First-principles data

| crystal | space group | theory | remark | energy of formation [eV/atom] | experiment |
|---|---|---|---|---|---|
| Cd2ZnSeSTe | #5 | r2SCAN+D4 | - | -0.7 | - |
| KIBr6 | #2 | LAK | doubtful: it includes the strain energy of another functional's geometry | -0.8 | - |
| Zr4Ti2C3Sb3 | #15 | DFT-r2SCAN | - | -0.8 | - |
| titanium tetrafluoride | #43 | r2SCAN+rVV10 | - | -3.6 | TiF4 (Pnma): formation enthalpy -1650.1 kJ/mol (298 K) |
| NpTe2 | #129 | r2SCAN+rVV10 | - | -1.2 | - |
| Zr3Fe2Cu | #65 | DFT-r2SCAN | - | 0.0 | - |
| Co2GeO3 | #2 | r2SCAN+U | - | -1.1 | - |
| ZrPtPdZn | #119 | DFT-HSE06 | doubtful: it includes the strain energy of another functional's geometry | -0.9 | - |
| YLu2TaO7 | #63 | SevenNet-0 (machine-learned potential) | - | -3.5 | - |
| YMg5Ni2 | #71 | DFT-r2SCAN | - | -0.1 | - |
| YSc2N3 | #164 | DFT-r2SCAN | - | -2.1 | - |
| Rb4KI5 | #71 | DFT (LDA) | doubtful: it includes the strain energy of another functional's geometry | -1.8 | - |